Calculated properties

Within HSE06, Mg$_6$Te$_5$Se (C2/m, #12) is found to have a calculated band gap of 1.1 eV.
Zr$_2$TiPd$_3$Zn$_6$ (Imm2, #44) was studied in r2SCAN+D3(BJ), where its calculated band gap equals 0.0 eV.
RuO$_4$ (C2/c, #15) (at a pressure of 3 GPa) was studied in DSH, where its calculated band gap equals 4.9 eV.
Sb2O3 (P212121) was studied in HSE06, where its calculated band gap equals 3.5 eV. Experimentally, Sb2O3 (phase not stated) has a band gap of 4.2 eV.
K$_2$OsBr$_6$ (I4/mmm, #139) was studied in HSE06, where its calculated band gap equals 1.4 eV.
Within HSE06, BaAuP (I41md) (remark: doubtful: the gap is so narrow that the bands may be crossed or inverted) is found to have a calculated band gap of 0.0 eV.
Within r2SCAN+SOC, YNbN$_2$ (Pnma, #62) is found to have a calculated band gap of 0.0 eV.
SiO$_2$ (P6$_3$22, #182) was studied in GW (G₀W₀@HSE06), where its calculated band gap equals 9.2 eV. Experiment gives SiO2 (phase not stated) a band gap of 9.2 eV.
The (110) surface of Ir7Rh3 (C2/m) (11.0 Å film) was studied in r2SCAN, where its calculated band gap equals 0.0 eV.
Within r2SCAN+U, Rb$_2$ZnPu$_3$O$_{12}$ (P$\bar{1}$, #2) is found to have a calculated band gap of 1.3 eV.
Within r2SCAN, TlLiMg$_3$O$_4$ (Cm, #8) is found to have a calculated band gap of 3.3 eV.
Sr$_2$GdTaO$_6$ (P2$_1$/c, #14) was studied in HSE06, where its calculated band gap equals 5.3 eV.
Within DD-RSH-CAM with spin-orbit coupling, Cd$_3$SiO$_5$ (P$\bar{4}$3m, #215) is found to have a calculated band gap of 2.6 eV.
PdAl (P213) (+2% biaxial strain in the (001) plane) was studied in optB88-vdW, where its calculated band gap equals 0.0 eV.
InF$_3$ (R$\bar{3}$c, #167) (-1% biaxial strain parallel to (0001)) was studied in PBE0@PBE, where its calculated band gap equals 7.2 eV. Measurements on unstrained InF3 (R-3c) find a band gap of 8.2 eV.
MgZn$_4$S$_3$Te$_2$ (Imm2, #44) ([100] axis strained by +2%, remaining dimensions unchanged) was studied in HSE06, where its calculated band gap equals 2.0 eV.
Within r2SCAN+rVV10, SnGeS$_2$ (Pmc2$_1$, #26) is found to have a calculated band gap of 1.1 eV.
C$_{10}$H$_{18}$CdN$_4$O$_8$ (C2/m, #12) was studied in HSE06, where its calculated band gap equals 5.4 eV.
Within r2SCAN, Sc2Rh2Zn (C2/c) is found to have a calculated band gap of 0.0 eV.
Within LDA, ScAgTe$_2$ (11$\bar{2}$0) (R3m, #160) (slab thickness = 8.4 Å) is found to have a calculated band gap of 1.0 eV.
Zr$_4$GaSiC$_2$ (P$\bar{6}$m2, #187) was studied in HSE03, where its calculated band gap equals 0.0 eV.
Ba$_3$Ga$_2$ZrO$_8$ (P$\bar{3}$m1, #164) was studied in HSE06, where its calculated band gap equals 5.4 eV.
Within r2SCAN+U+rVV10, RbBiMn$_2$Cl$_8$ (P$\bar{1}$, #2) is found to have a calculated band gap of 3.4 eV.
Within HSE06, AgIn (P63/mmc) is found to have a calculated band gap of 0.0 eV.
Within r2SCAN+U+rVV10, Be$_2$MnBr$_6$ (Ibam, #72) is found to have a calculated band gap of 4.4 eV.
Within r2SCAN, Cs$_2$Np$_2$(PO$_4$)F$_7$ (P2$_1$/c, #14) is found to have a calculated band gap of 1.1 eV.
Fr$_4$CdP$_2$ (R$\bar{3}$m, #166) was studied in HSE06, where its calculated band gap equals 0.8 eV.
Within HSE06, Cs$_4$Tc$_6$Se$_{13}$ (C2/c, #15) is found to have a calculated band gap of 1.6 eV.
Within HISS, BaMnPtO$_6$ (P312, #149) is found to have a calculated band gap of 1.5 eV.
Within HSE06, RaPbZrTiO$_6$ (P4mm, #99) is found to have a calculated band gap of 3.1 eV.
Within r2SCAN, Ba$_2$Ag$_3$Au$_4$In (P$\bar{4}$m2, #115) is found to have a calculated band gap of 0.0 eV.
Within r2SCAN, a (110)-cut slab of CuGeP$_2$ (roughly 8 angstroms thick, using the ordered phase's crystallographic axes, outermost phosphorus atoms replaced by antimony) is found to have a calculated band gap of 0.0 eV.